First-principles data

CaMgS$_{2}$ [Cmcm]; HSE06; cell volume: 356.7 Å³; number of formula units Z: 4; volume per atom: 22.29 Å³
alpha-Ga$_{4}$GeO$_{8}$ [C2/m]; MACE-MPA-0 (machine-learned potential); cell volume: 293.9 Å³; number of formula units Z: 2
Ti$_{3}$Co$_{2}$Ga$_{3}$ [P-62m]; HSE06; cell volume (8 atoms): 112.5 Å³
HfTa$_{2}$W$_{2}$C$_{5}$ [P6$_{3}$/mmc]; r2SCAN; cell volume: 221.4 Å³; number of atoms in the cell: 20
ScNi3B2 [P6/mmm]; PET-OMat-S (machine-learned potential); cell volume (6 atoms): 62.72 Å³; volume per atom: 10.45 Å³
Sc$_{4}$Pd$_{3}$AuAg$_{4}$ [Imm2]; r2SCAN; cell volume (Z = 2): 428.2 Å³
Cu$_{2}$CoPtAl$_{4}$ [Cmmm]; PBEsol; cell volume (Z = 2): 205.7 Å³; volume per atom: 12.86 Å³
TaPt2 [Immm]; r²SCAN+rVV10; cell volume: 93.84 Å³; number of atoms in the cell: 6
Co2NbSi2 [I4/mmm]; PBEsol; cell volume: 124.8 Å³; number of atoms in the cell: 10
ordered Sc$_{0.6}$In$_{0.4}$N [I4/mmm]; PET-OMAD-S (machine-learned potential); cell volume: 235.0 Å³; number of atoms in the cell: 20
vanadium(IV) sulfate (V(SO$_{4}$)$_{2}$) [P1]; r²SCAN+U; cell volume (33 atoms): 429.0 Å³; volume per atom: 13.00 Å³
YZnRhGe2 [I-4m2]; r²SCAN+rVV10; cell volume (10 atoms): 173.2 Å³
Cu$_{7}$Al [Fm-3m]; r2SCAN; cell volume: 376.6 Å³; number of formula units Z: 4
Hg$_{5}$O$_{2}$F$_{5}$ [P-1]; r²SCAN+rVV10; cell volume: 373.7 Å³; number of atoms in the cell: 24; volume per atom: 15.57 Å³
Cd$_{3}$Zn$_{2}$Se$_{2}$Te$_{3}$ [R3m]; HSE06; cell volume (hexagonal axes, 30 atoms): 905.9 Å³
Fe6Cu3PdNi2 [P4/mmm]; r2SCAN; cell volume (12 atoms): 143.1 Å³